compound & symmetry & functional & formation energy per atom [eV/atom] \\
\hline
LaNiZn3 & Cmcm & DFT-r2SCAN & -0.33 \\